DFT results

Within r2SCAN+rVV10, a MoTeSe/ZrSSe van der Waals heterostructure is found to have a binding energy of 15.57 meV/Å², a spacing of 3.477 Å and an interface dipole of -0.077 eV.